Simulation summary

- HIO3 (P212121): r2SCAN+rVV10 vibrational free energy (50 K) 111 meV/atom, vibrational free energy (100 K) 109 meV/atom, vibrational free energy (200 K) 99 meV/atom, vibrational free energy (298 K) 83 meV/atom, vibrational free energy (1000 K) -157 meV/atom
- Au2SnF8 (P-1): r2SCAN+rVV10 vibrational free energy (50 K) 50 meV/atom, vibrational free energy (100 K) 46 meV/atom, vibrational free energy (200 K) 31 meV/atom, vibrational free energy (298 K) 7 meV/atom, vibrational free energy (600 K) -107 meV/atom, vibrational free energy (1000 K) -314 meV/atom
- Ca2AlF8 (C2/m): r2SCAN vibrational free energy (50 K) 53 meV/atom, vibrational free energy (100 K) 52 meV/atom, vibrational free energy (200 K) 41 meV/atom, vibrational free energy (298 K) 21 meV/atom, vibrational free energy (600 K) -77 meV/atom, vibrational free energy (1000 K) -264 meV/atom
- SrV2O6 (C2/c): r2SCAN vibrational free energy (50 K) 71 meV/atom, vibrational free energy (100 K) 68 meV/atom, vibrational free energy (200 K) 56 meV/atom, vibrational free energy (298 K) 35 meV/atom, vibrational free energy (600 K) -61 meV/atom, vibrational free energy (1000 K) -243 meV/atom
- BaAg(CO3)2 (C2/c): r2SCAN vibrational free energy (50 K) 92 meV/atom, vibrational free energy (100 K) 90 meV/atom, vibrational free energy (200 K) 77 meV/atom, vibrational free energy (298 K) 58 meV/atom, vibrational free energy (600 K) -34 meV/atom, vibrational free energy (1000 K) -205 meV/atom
- Ba2Y3Si2O8F5 (Pba2): r2SCAN vibrational free energy (50 K) 65 meV/atom, vibrational free energy (100 K) 63 meV/atom, vibrational free energy (200 K) 52 meV/atom, vibrational free energy (298 K) 33 meV/atom, vibrational free energy (600 K) -61 meV/atom, vibrational free energy (1000 K) -241 meV/atom
- TiV2O7 (Pa-3): r2SCAN vibrational free energy (50 K) 73 meV/atom, vibrational free energy (100 K) 71 meV/atom, vibrational free energy (200 K) 61 meV/atom, vibrational free energy (298 K) 43 meV/atom, vibrational free energy (600 K) -46 meV/atom, vibrational free energy (1000 K) -217 meV/atom
- Mn5O9F (P1): r2SCAN+U+rVV10 vibrational free energy (50 K) 79 meV/atom, vibrational free energy (100 K) 78 meV/atom, vibrational free energy (200 K) 72 meV/atom, vibrational free energy (298 K) 61 meV/atom, vibrational free energy (600 K) -9 meV/atom, vibrational free energy (1000 K) -154 meV/atom
- TiFe6Ge6 (P6/mmm): r2SCAN vibrational free energy (50 K) 36 meV/atom, vibrational free energy (100 K) 34 meV/atom, vibrational free energy (200 K) 20 meV/atom, vibrational free energy (298 K) -5 meV/atom, vibrational free energy (600 K) -124 meV/atom, vibrational free energy (1000 K) -341 meV/atom
- SrLaZnRuO6 (Pc): r2SCAN vibrational free energy (50 K) 56 meV/atom, vibrational free energy (100 K) 54 meV/atom, vibrational free energy (200 K) 43 meV/atom, vibrational free energy (298 K) 24 meV/atom, vibrational free energy (600 K) -74 meV/atom, vibrational free energy (1000 K) -260 meV/atom
- Sr2Ag2SbP (P-6m2): r2SCAN+rVV10 vibrational free energy (50 K) 21 meV/atom, vibrational free energy (100 K) 14 meV/atom, vibrational free energy (200 K) -13 meV/atom, vibrational free energy (298 K) -52 meV/atom, vibrational free energy (600 K) -215 meV/atom, vibrational free energy (1000 K) -490 meV/atom
- Au3SnP7 (P21/m): r2SCAN vibrational free energy (50 K) 43 meV/atom, vibrational free energy (100 K) 39 meV/atom, vibrational free energy (200 K) 21 meV/atom, vibrational free energy (298 K) -5 meV/atom, vibrational free energy (600 K) -127 meV/atom, vibrational free energy (1000 K) -347 meV/atom
- hexagonal Mn3Ga: r2SCAN vibrational free energy (50 K) 31 meV/atom, vibrational free energy (100 K) 28 meV/atom, vibrational free energy (200 K) 10 meV/atom, vibrational free energy (298 K) -18 meV/atom, vibrational free energy (600 K) -149 meV/atom, vibrational free energy (1000 K) -381 meV/atom
- CsSmO2 (P63/mmc): r2SCAN vibrational free energy (50 K) 40 meV/atom, vibrational free energy (100 K) 36 meV/atom, vibrational free energy (200 K) 18 meV/atom, vibrational free energy (298 K) -9 meV/atom, vibrational free energy (600 K) -133 meV/atom, vibrational free energy (1000 K) -356 meV/atom
- Pr2O2Te (I4/mmm): r2SCAN vibrational free energy (50 K) 42 meV/atom, vibrational free energy (100 K) 38 meV/atom, vibrational free energy (200 K) 21 meV/atom, vibrational free energy (298 K) -6 meV/atom, vibrational free energy (600 K) -130 meV/atom, vibrational free energy (1000 K) -351 meV/atom
- Dy3WO6(BO3) (P63): r2SCAN vibrational free energy (50 K) 76 meV/atom, vibrational free energy (100 K) 75 meV/atom, vibrational free energy (200 K) 65 meV/atom, vibrational free energy (298 K) 49 meV/atom, vibrational free energy (600 K) -36 meV/atom, vibrational free energy (1000 K) -203 meV/atom
- Zr3Fe (C2/m): r2SCAN vibrational free energy (50 K) 25 meV/atom, vibrational free energy (100 K) 21 meV/atom, vibrational free energy (200 K) -1 meV/atom, vibrational free energy (298 K) -34 meV/atom, vibrational free energy (600 K) -179 meV/atom, vibrational free energy (1000 K) -431 meV/atom
- Ba2MnO4 (I4/mmm): r2SCAN+U vibrational free energy (50 K) 51 meV/atom, vibrational free energy (100 K) 49 meV/atom, vibrational free energy (200 K) 37 meV/atom, vibrational free energy (298 K) 17 meV/atom, vibrational free energy (600 K) -86 meV/atom, vibrational free energy (1000 K) -278 meV/atom
- LaYO2(CN2) (P3m1): r2SCAN vibrational free energy (50 K) 81 meV/atom, vibrational free energy (100 K) 79 meV/atom, vibrational free energy (200 K) 69 meV/atom, vibrational free energy (298 K) 52 meV/atom, vibrational free energy (600 K) -36 meV/atom, vibrational free energy (1000 K) -206 meV/atom
- MgHgSe2 (Cm): r2SCAN+rVV10 vibrational free energy (50 K) 24 meV/atom, vibrational free energy (100 K) 17 meV/atom, vibrational free energy (298 K) -48 meV/atom, vibrational free energy (600 K) -208 meV/atom, vibrational free energy (1000 K) -479 meV/atom
- BaY2Se4 (Pnma): r2SCAN+rVV10 vibrational free energy (50 K) 23 meV/atom, vibrational free energy (100 K) 18 meV/atom, vibrational free energy (200 K) -6 meV/atom, vibrational free energy (298 K) -41 meV/atom, vibrational free energy (600 K) -193 meV/atom, vibrational free energy (1000 K) -455 meV/atom
- CaNiSi2 (Cmcm): r2SCAN vibrational free energy (50 K) 43 meV/atom, vibrational free energy (100 K) 42 meV/atom, vibrational free energy (200 K) 30 meV/atom, vibrational free energy (298 K) 8 meV/atom, vibrational free energy (600 K) -100 meV/atom, vibrational free energy (1000 K) -300 meV/atom
- LaPd2Ga2 (P4/nmm): r2SCAN vibrational free energy (50 K) 21 meV/atom, vibrational free energy (100 K) 15 meV/atom, vibrational free energy (200 K) -12 meV/atom, vibrational free energy (298 K) -50 meV/atom, vibrational free energy (600 K) -211 meV/atom, vibrational free energy (1000 K) -485 meV/atom
- AgAuTeS3 (P21/m): r2SCAN vibrational free energy (50 K) 31 meV/atom, vibrational free energy (100 K) 26 meV/atom, vibrational free energy (200 K) 3 meV/atom, vibrational free energy (298 K) -30 meV/atom, vibrational free energy (600 K) -173 meV/atom, vibrational free energy (1000 K) -422 meV/atom
- tr6-CaSi2: r2SCAN vibrational free energy (50 K) 46 meV/atom, vibrational free energy (100 K) 44 meV/atom, vibrational free energy (200 K) 32 meV/atom, vibrational free energy (298 K) 11 meV/atom, vibrational free energy (600 K) -95 meV/atom, vibrational free energy (1000 K) -294 meV/atom
- AgHg2InS4 (I-42m): r2SCAN+rVV10 vibrational free energy (50 K) 27 meV/atom, vibrational free energy (100 K) 20 meV/atom, vibrational free energy (200 K) -8 meV/atom, vibrational free energy (298 K) -45 meV/atom, vibrational free energy (600 K) -204 meV/atom, vibrational free energy (1000 K) -474 meV/atom
- Mg4Se3S (Pmn21): r2SCAN+rVV10 vibrational free energy (50 K) 38 meV/atom, vibrational free energy (100 K) 34 meV/atom, vibrational free energy (200 K) 17 meV/atom, vibrational free energy (298 K) -9 meV/atom, vibrational free energy (600 K) -133 meV/atom, vibrational free energy (1000 K) -356 meV/atom
- Ba2PdF6 (Cmce): r2SCAN vibrational free energy (50 K) 39 meV/atom, vibrational free energy (100 K) 35 meV/atom, vibrational free energy (200 K) 17 meV/atom, vibrational free energy (298 K) -11 meV/atom, vibrational free energy (600 K) -137 meV/atom, vibrational free energy (1000 K) -362 meV/atom
- β-SrCN2 (R-3m): r2SCAN vibrational free energy (50 K) 96 meV/atom, vibrational free energy (100 K) 93 meV/atom, vibrational free energy (200 K) 82 meV/atom, vibrational free energy (298 K) 63 meV/atom, vibrational free energy (600 K) -27 meV/atom, vibrational free energy (1000 K) -198 meV/atom
- Cs2PdBi2 (Cmcm): r2SCAN+rVV10 vibrational free energy (50 K) 9 meV/atom, vibrational free energy (100 K) -3 meV/atom, vibrational free energy (200 K) -45 meV/atom, vibrational free energy (298 K) -98 meV/atom, vibrational free energy (600 K) -307 meV/atom, vibrational free energy (1000 K) -643 meV/atom
- SmMoO4F (P21/c): r2SCAN vibrational free energy (50 K) 65 meV/atom, vibrational free energy (100 K) 63 meV/atom, vibrational free energy (200 K) 52 meV/atom, vibrational free energy (298 K) 32 meV/atom, vibrational free energy (600 K) -64 meV/atom, vibrational free energy (1000 K) -246 meV/atom
- Ba4MgSi2N6 (Fddd): r2SCAN vibrational free energy (50 K) 63 meV/atom, vibrational free energy (100 K) 60 meV/atom, vibrational free energy (200 K) 47 meV/atom, vibrational free energy (298 K) 26 meV/atom, vibrational free energy (600 K) -76 meV/atom, vibrational free energy (1000 K) -265 meV/atom